## sinhalite (AlBMgO4)
r2SCAN shifted to the HSE06 gap results
long-wavelength refractive index: 1.65
optical dielectric constant: 2.73
index of refraction at 589 nm: 1.66
optical anisotropy Δn in the long-wavelength limit: 0.010
birefringence (λ = 589 nm): 0.010
V-number: 97
measured: refractive index 1.68 (sinhalite, at 589 nm, mean index), size of the birefringence 0.038 (sinhalite, single crystal, at 589 nm, natural gem)

## CuHfS3Tl (space group Cmcm), temperature: 900, bands: hse06, carriers: holes, doping: 19
phonons at Γ and the response to a field (r2SCAN) results
static dielectric constant used in AMSET: 34.9
ħω_po: 23 meV

## Rb3YU2Te6 (space group C2/m)
r2SCAN+rVV10 results
average Rb Bader charge: 0.78 e
average Y Bader charge: 1.88 e
average U Bader charge: 1.73 e
average Te Bader charge: -1.28 e

## La2YS3 (space group P-3m1)
r²SCAN results
real permittivity ε′ at 633 nm: -4.1
ε″(633 nm): 2.3